First-principles data

Calculations on ordered ZnSnAs0.5P1.5 [C2] with strained cells' levels (r2SCAN, without spin-orbit coupling) yield a hole deformation potential Ξh of 1.7 eV.